gallium aluminum oxide (Ga₃AlO₆) (Ia3̄, no. 206) was studied in r2SCAN, where its magnetic moment per formula unit equals 0.00 μB. the Mn-Fe-Pt-Ni compound MnFe₄Pt₂Ni₃ (Pm, no. 6) was studied in PBEsol (remark: another spin order may be lower), where its magnetic moment equals 16.97 μB per formula unit. NiAs-type chromium monoselenide was studied in LDA (VWN) (remark: not the ground state), where its total magnetic moment equals 3.76 μB/formula unit. Within r2SCAN, the Sc-Ni-Au compound Sc₈Ni₂Au (C2/m, no. 12) is found to have a total spin moment per formula unit of 0.00 μB.